r²SCAN+U gives BiCuO₆Te in #102 a Bader volume averaged over Bi sites of 14.8 Å³, a Bader volume averaged over Cu sites of 9.3 Å³, a Bader volume averaged over Te sites of 8.9 Å³ and a Bader volume averaged over O sites of 13.0 Å³.

r²SCAN+rVV10 gives In₃Sc₃Te₈U in #166 a Bader volume averaged over Sc sites of 12.2 Å³, a Bader volume averaged over In sites of 27.7 Å³, a Bader volume averaged over U sites of 22.9 Å³ and a Bader volume averaged over Te sites of 41.9 Å³.

r²SCAN predicts that CuRbSSe₂Zr in #63 has a Bader volume averaged over Rb sites of 26.7 Å³, a Bader volume averaged over Cu sites of 13.3 Å³, a Bader volume averaged over Zr sites of 13.2 Å³, a Bader volume averaged over Se sites of 33.6 Å³ and a Bader volume averaged over S sites of 25.6 Å³.

r²SCAN+rVV10 gives yttrium sesquisulfide in #206 a Bader volume averaged over Y sites of 14.8 Å³ and a Bader volume averaged over S sites of 32.4 Å³.

r²SCAN+rVV10 predicts that AgLaSnTe₃ in #63 has a Bader volume averaged over Ag sites of 22.4 Å³, a Bader volume averaged over La sites of 23.0 Å³, a Bader volume averaged over Sn sites of 26.6 Å³ and a Bader volume averaged over Te sites of 38.5 Å³.

r²SCAN gives N₂Sc₄SnZn in #187 a Bader volume averaged over Sc sites of 10.8 Å³, a Bader volume averaged over Zn sites of 27.2 Å³, a Bader volume averaged over Sn sites of 30.4 Å³ and a Bader volume averaged over N sites of 14.9 Å³.

r²SCAN predicts that CaCo₄La₈ in #12 has a Bader volume averaged over Ca sites of 46.1 Å³, a Bader volume averaged over La sites of 33.0 Å³ and a Bader volume averaged over Co sites of 26.4 Å³.

r²SCAN gives C₃N₃Sn₂Ti₈ in #164 a Bader volume averaged over Ti sites of 8.8 Å³, a Bader volume averaged over Sn sites of 24.7 Å³, a Bader volume averaged over C sites of 12.8 Å³ and a Bader volume averaged over N sites of 11.8 Å³.

r²SCAN predicts that Cs₃F₁₀Re₂S in #139 has a Bader volume averaged over Cs sites of 35.8 Å³, a Bader volume averaged over Re sites of 11.4 Å³, a Bader volume averaged over S sites of 29.0 Å³ and a Bader volume averaged over F sites of 16.2 Å³.

r²SCAN gives B₂Na₂O₆Pt in #148 a Bader volume averaged over Na sites of 7.8 Å³, a Bader volume averaged over Pt sites of 12.3 Å³, a Bader volume averaged over B sites of 1.6 Å³ and a Bader volume averaged over O sites of 13.6 Å³.

r²SCAN predicts that YIr2Al5 in Immm has a Bader volume averaged over Y sites of 16.5 Å³, a Bader volume averaged over Ir sites of 38.6 Å³ and a Bader volume averaged over Al sites of 9.5 Å³.

r²SCAN predicts that AlMg₄Pt₂Si in #187 has a Bader volume averaged over Mg sites of 6.3 Å³, a Bader volume averaged over Pt sites of 41.4 Å³, a Bader volume averaged over Al sites of 9.8 Å³ and a Bader volume averaged over Si sites of 20.4 Å³.

r²SCAN gives Ir₂Ni₁₅Sc₂ in #166 a Bader volume averaged over Sc sites of 10.7 Å³, a Bader volume averaged over Ni sites of 11.8 Å³ and a Bader volume averaged over Ir sites of 16.9 Å³.

r²SCAN gives Y6Ge3S14 in P3 a Bader volume averaged over Y sites of 14.7 Å³, a Bader volume averaged over Ge sites of 12.9 Å³ and a Bader volume averaged over S sites of 26.2 Å³.

r²SCAN predicts that Sr4Sn3O10 in I4/mmm has a Bader volume averaged over Sr sites of 16.9 Å³, a Bader volume averaged over Sn sites of 9.2 Å³ and a Bader volume averaged over O sites of 14.2 Å³.

r²SCAN+rVV10 gives AsHf₂Te₂ in #166 a Bader volume averaged over Hf sites of 14.4 Å³, a Bader volume averaged over As sites of 25.8 Å³ and a Bader volume averaged over Te sites of 37.1 Å³.